Calculated properties

According to r²SCAN, rhombohedral PbSnS2 in R3m, rhombohedral has a magnetic moment of 0.00 μB/formula unit.
According to r²SCAN, monoclinic Zr8C4N3 in C2/m, monoclinic has a magnetic moment of 0.00 μB/formula unit.